Calculated properties

Mn2BaRb3F9 (P-3m1) was studied in r2SCAN+U, where its magnetic moment equals 0.00 μB/atom.
GaCrVC (P-6m2) was studied in DFT-r2SCAN, where its magnetic moment equals 0.00 μB/atom.
Co6TiTa (I4mm) (periodic 1/1 multilayer) was studied in DFT-PBEsol (remark: doubtful), where its magnetic moment equals 0.49 μB/atom.
Fe12SrB6 (R-3m) was studied in DFT-r2SCAN, where its magnetic moment equals 1.39 μB/atom.